1. K3BiSbCl9 in P3m1: PBE unit cell volume (Z = 1) 480.6 Å³
2. orthorhombic SnK2P2 in #72: PBE unit cell volume (20 atoms) 646.2 Å³